Simulation summary

Within r²SCAN+rVV10, SrIrSb2 (space group Immm) is found to have a density of states at the Fermi level with spin-orbit coupling of 0.35 per eV per atom. SrAu4ZnIn (space group I-4m2) was studied in DFT-r2SCAN, where its density of states at the Fermi level with spin-orbit coupling equals 0.36 per eV per atom. Within DFT-r2SCAN, MgHf3Zn4 (space group Pmmm) is found to have a density of states at the Fermi level with spin-orbit coupling of 0.51 per eV per atom and a SOC-corrected cohesive energy of 3.40 eV atom⁻¹. Pd$_{2}$Au$_{3}$Zn$_{4}$ (space group No. 12) was studied in DFT-r2SCAN, where its density of states at the Fermi level with spin-orbit coupling equals 0.23 per eV per atom. Ni$_{3}$Rh$_{3}$Pt (space group No. 148) was studied in DFT-r2SCAN, where its density of states at the Fermi level with spin-orbit coupling equals 1.15 per eV per atom and its SOC-corrected cohesive energy equals 4.94 eV atom⁻¹. Pd$_{5}$Pt$_{2}$Zn$_{2}$ (space group No. 9) was studied in DFT-r2SCAN, where its density of states at the Fermi level with spin-orbit coupling equals 0.92 per eV per atom. Within DFT-r2SCAN, PdSn$_{2}$ (space group No. 142) is found to have a density of states at the Fermi level with spin-orbit coupling of 0.35 per eV per atom. NiRu2Ir3 (space group P21/m) was studied in DFT-r2SCAN, where its density of states at the Fermi level with spin-orbit coupling equals 0.88 per eV per atom and its SOC-corrected cohesive energy equals 6.00 eV atom⁻¹. Within r²SCAN+rVV10, SnTeSe (space group No. 12) is found to have a density of states at the Fermi level with spin-orbit coupling of 0.06 per eV per atom. BaPd$_{2}$Bi$_{2}$ (space group No. 139) was studied in r²SCAN+rVV10, where its density of states at the Fermi level with spin-orbit coupling equals 0.41 per eV per atom. Within DFT-r2SCAN, Sr$_{2}$RhIr$_{3}$Sn$_{4}$ (space group No. 115) is found to have a density of states at the Fermi level with spin-orbit coupling of 0.47 per eV per atom. beta-Ta (space group No. 136) was studied in DFT-r2SCAN, where its density of states at the Fermi level with spin-orbit coupling equals 0.71 per eV per atom and its SOC-corrected cohesive energy equals 7.53 eV atom⁻¹. As measured, Ta (Im-3m) has a cohesive energy of 8.09 eV per atom (0 K).